{"compound": "Al5 As7 In2", "space_group": "I-4m2", "method": "PBEsol", "frequency of the lowest Γ-point optical mode (negative values denote imaginary frequencies) [cm-1]": 42.13}
{"compound": "I6 Rb1 Tl2 U1", "space_group": "R3", "method": "HSE06", "theoretical minimum direct energy gap [eV]": 3.05}
{"compound": "18H-SiC", "space_group": "P3m1", "method": "r²SCAN", "C11 [GPa]": 525, "C12 [GPa]": 110, "C13 [GPa]": 51.2, "C33 [GPa]": 575, "C44 [GPa]": 173, "C14 [GPa]": -0.1}
{"compound": "Pb3 S4 Sn1", "space_group": "R-3m", "system": "pressure: 2 GPa", "method": "LDA", "frequency of the lowest Γ-point optical mode (negative values denote imaginary frequencies) [cm-1]": 45.94}